Simulation summary

Within vdW-DF3-opt2, tetragonal AuAg3 [I4/mmm, No. 139] (biaxially strained by -3% in the (001) plane, cell otherwise fixed) is found to have a density of states within about 0.2 eV of the Fermi level of 0.252 states/eV per atom and a mean Fermi velocity of 13.18 10⁵ m/s.